DFT results

With r²SCAN, we obtain for Mg3Sb (I4/mmm) a Fermi-level DOS including spin-orbit effects of 0.30 per eV per atom. Calculations on Au2CoSn4 (C2/m) with r²SCAN yield a Fermi-level DOS including spin-orbit effects of 0.40 per eV per atom. Calculations on Fe3Pt12Cu (P4/mmm) with r²SCAN yield a Fermi-level DOS including spin-orbit effects of 0.70 per eV per atom and a cohesive energy E_c including the spin-orbit interaction of 5.21 eV per atom. With r²SCAN, we obtain for B4OsPu (Pbam) a Fermi-level DOS including spin-orbit effects of 0.37 per eV per atom. With r²SCAN, we obtain for O12Os3Rb2Y (R-3m) a Fermi-level DOS including spin-orbit effects of 0.36 per eV per atom and a cohesive energy E_c including the spin-orbit interaction of 5.15 eV per atom. Calculations on Fe3Ir3Rh (P6_3/m) with r²SCAN yield a Fermi-level DOS including spin-orbit effects of 0.74 per eV per atom and a cohesive energy E_c including the spin-orbit interaction of 5.55 eV per atom. Calculations on Cu10Sn3 (P6_3/m) with r²SCAN yield a Fermi-level DOS including spin-orbit effects of 0.22 per eV per atom. Calculations on AlLa2Pt3Sn4 (P-4m2) with r²SCAN yield a Fermi-level DOS including spin-orbit effects of 0.35 per eV per atom.